Computed values

According to r2SCAN+rVV10, Rb3K3SrI8 in R-3m has an E_hull of 13 meV/atom, an atomisation energy per atom of 3.00 eV per atom, a calculated density of 3.39 g cm⁻³ and an energy of formation including the spin-orbit interaction of -1.729 eV per atom.

At the r2SCAN+rVV10 level, C14H17BrCl2N2S in P-1 shows an E_hull of 181 meV/atom, an atomisation energy per atom of 4.58 eV per atom and a calculated density of 1.64 g cm⁻³.

According to r2SCAN+U, CoTaNbO6 in P42nm has an E_hull of 12 meV/atom, a calculated density of 6.89 g cm⁻³ and an energy of formation including the spin-orbit interaction of -2.725 eV per atom.

According to r2SCAN meta-GGA, CaSnS2 in P21/c has an E_hull of 41 meV/atom, an atomisation energy per atom of 4.25 eV per atom, a calculated density of 3.81 g cm⁻³ and an energy of formation including the spin-orbit interaction of -1.428 eV per atom.

At the r2SCAN+U level, Rb2NpBr4F2 in C2/m shows an E_hull of 33 meV/atom and a calculated density of 4.55 g cm⁻³.

According to r2SCAN+rVV10, C4H14N2O16Se6Zn2 in P-1 has an E_hull of 312 meV/atom, an atomisation energy per atom of 3.86 eV per atom and a calculated density of 3.43 g cm⁻³.

According to r2SCAN+rVV10, Cs2PaSI5 in I4mm has an E_hull of 12 meV/atom, an atomisation energy per atom of 3.58 eV per atom, a calculated density of 4.94 g cm⁻³ and an energy of formation including the spin-orbit interaction of -1.500 eV per atom.

According to r2SCAN meta-GGA, Na2VO2(PO4) in P21/c has an E_hull of 0.0 meV/atom, an atomisation energy per atom of 5.18 eV per atom and a calculated density of 2.76 g cm⁻³.

According to r2SCAN+U, MnCrTiO6 in P42nm has an E_hull of 37 meV/atom and a calculated density of 4.75 g cm⁻³.

According to r2SCAN+rVV10, Ba2ZrOSe3 in Immm has an E_hull of 98 meV/atom, an atomisation energy per atom of 5.51 eV per atom and a calculated density of 5.52 g cm⁻³.

At the r2SCAN meta-GGA level, Ca2GeO4 (calcium orthogermanate) in P21/c shows an E_hull of 42 meV/atom, an atomisation energy per atom of 5.53 eV per atom and a calculated density of 3.94 g cm⁻³. In experiments on Ca2GeO4 (α), the density is 3.62 g/cm³.

At the r2SCAN+rVV10 level, Pu3I7Cl in P3m1 shows an E_hull of 36 meV/atom, an atomisation energy per atom of 3.59 eV per atom, a calculated density of 5.89 g cm⁻³ and an energy of formation including the spin-orbit interaction of -1.478 eV per atom.

At the r2SCAN meta-GGA level, Cs2(NH3)H2 in Cm shows an E_hull of 34 meV/atom, an atomisation energy per atom of 2.52 eV per atom and a calculated density of 2.84 g cm⁻³.

At the r2SCAN meta-GGA level, TlAg4F7 in P-1 shows an E_hull of 58 meV/atom, an atomisation energy per atom of 3.05 eV per atom, a calculated density of 6.90 g cm⁻³ and an energy of formation including the spin-orbit interaction of -1.393 eV per atom.

At the r2SCAN+rVV10 level, TlSrSCl in R3m shows an E_hull of 38 meV/atom, an atomisation energy per atom of 4.01 eV per atom, a calculated density of 4.93 g cm⁻³ and an energy of formation including the spin-orbit interaction of -1.806 eV per atom.

At the r2SCAN+rVV10 level, Sr5Bi3H in I4/mcm shows an E_hull of 0.0 meV/atom, an atomisation energy per atom of 3.26 eV per atom, a calculated density of 5.84 g cm⁻³ and an energy of formation including the spin-orbit interaction of -1.057 eV per atom.